DFT results

| crystal | symmetry | system | theory | remark | result |
|---|---|---|---|---|---|
| Tb4Sb3 | I-43d | dilute Pd solute | r²SCAN+rVV10 | it replaces Sb | solution enthalpy at the solid solubility limit 0.50 eV; volume change -5.1 Å³ per solute atom |
| Fe5Si3 | P63/mcm | dilute Cu solute | r²SCAN | it replaces Fe | solution enthalpy at the solid solubility limit 0.14 eV; volume change 0.4 Å³ per solute atom |
| V2AlC MAX phase | - | dilute Pt solute | r²SCAN | it replaces Al | solution enthalpy at the solid solubility limit 0.69 eV; volume change 1.1 Å³ per solute atom |
| epsilon-TaN | P-62m, hexagonal | dilute Ti_Ta | r²SCAN | - | solution enthalpy at the solid solubility limit -0.22 eV; volume change -2.3 Å³ per solute atom |
| Ti2AlC MAX phase | - | dilute Si solute | r²SCAN | it replaces Al | solution enthalpy at the solid solubility limit 0.48 eV; volume change -5.0 Å³ per solute atom |
| ScAg2Al | Fm-3m | dilute Cu solute | r²SCAN | it replaces Ag | solution enthalpy at the solid solubility limit 0.17 eV; volume change -5.7 Å³ per solute atom |
| L10 MnIr | - | dilute Mo solute | r²SCAN | it replaces Mn | solution enthalpy at the solid solubility limit 0.45 eV; volume change 4.0 Å³ per solute atom; μ_solute 0.5 Bohr magnetons |
| Cu3Ag | P4/mmm, tetragonal | dilute Mn solute | r²SCAN | it replaces Ag | solution enthalpy at the solid solubility limit 0.00 eV; volume change -2.1 Å³ per solute atom; μ_solute 4.1 Bohr magnetons |
| Ti8CN7 | Fm-3m, cubic | dilute Al solute | r²SCAN | it replaces Ti | solution enthalpy at the solid solubility limit 1.01 eV; volume change -1.9 Å³ per solute atom |
| HfMn6Ge6 | P6/mmm, hexagonal | dilute Zr solute | r²SCAN | it replaces Hf | solution enthalpy at the solid solubility limit -0.04 eV; volume change 1.3 Å³ per solute atom |
| alpha-ZrSi | Pnma, orthorhombic | dilute B_Si | r²SCAN | - | solution enthalpy at the solid solubility limit 0.93 eV; volume change -8.2 Å³ per solute atom |
| NiCu7 | Fm-3m, cubic | dilute Sn solute | r²SCAN | it replaces Cu | solution enthalpy at the solid solubility limit 0.77 eV; volume change 9.9 Å³ per solute atom |
| fct CoPt | - | dilute Ru solute | r²SCAN | it replaces Co | solution enthalpy at the solid solubility limit 0.50 eV; volume change 3.8 Å³ per solute atom; μ_solute 1.4 Bohr magnetons |
| gamma-TiAl | P4/mmm | dilute Ag solute | r²SCAN | it replaces Al | solution enthalpy at the solid solubility limit 0.15 eV; volume change 3.4 Å³ per solute atom |
| Mn3Al9Si | P63/mmc | dilute Rh solute | r²SCAN | it replaces Mn | solution enthalpy at the solid solubility limit 0.42 eV; volume change 2.8 Å³ per solute atom |
| Heusler Co2FeGe | Fm-3m | dilute P solute | r²SCAN | it replaces Ge | solution enthalpy at the solid solubility limit 0.69 eV; volume change -1.9 Å³ per solute atom |
| ordered Hf0.25Ti0.75N | Pm-3m, cubic | dilute Mg solute | r²SCAN | it replaces Ti | solution enthalpy at the solid solubility limit 0.21 eV; volume change 0.6 Å³ per solute atom |
| ScNbB4 | Immm | dilute Cu solute | r²SCAN | it replaces Sc | solution enthalpy at the solid solubility limit 1.49 eV; volume change -2.3 Å³ per solute atom |
| RhTe | P63/mmc | dilute Al solute | r²SCAN | it replaces Te | solution enthalpy at the solid solubility limit 0.83 eV; volume change -8.3 Å³ per solute atom |
| δ-FeAl3Si2 | Pbcn, orthorhombic | dilute B_Si | r²SCAN | - | solution enthalpy at the solid solubility limit 1.54 eV; volume change -5.8 Å³ per solute atom |
| ordered TiGe0.5Si0.5 | P2_1/m, monoclinic | dilute P solute | r²SCAN | it replaces Si | solution enthalpy at the solid solubility limit 0.52 eV; volume change -2.2 Å³ per solute atom |
| L12 Ni3Pt | - | dilute Sr solute | r²SCAN | it replaces Ni | solution enthalpy at the solid solubility limit 4.71 eV; volume change 17.4 Å³ per solute atom |
| WFeB | Pnma, orthorhombic | dilute Mn solute | r²SCAN | it replaces Fe | solution enthalpy at the solid solubility limit 0.08 eV; volume change 0.4 Å³ per solute atom; μ_solute 1.9 Bohr magnetons |
| rutile RuO2 | - | dilute S solute | r²SCAN | it replaces O | solution enthalpy at the solid solubility limit 2.12 eV; volume change 8.9 Å³ per solute atom |
| Cu6Sn5 | C2/c, monoclinic | dilute Si solute | r²SCAN | it replaces Sn | solution enthalpy at the solid solubility limit 0.88 eV; volume change -8.6 Å³ per solute atom |
| Hf3AlN | Cmcm, orthorhombic | dilute Cu solute | r²SCAN | it replaces Al | solution enthalpy at the solid solubility limit 0.26 eV; volume change -2.6 Å³ per solute atom |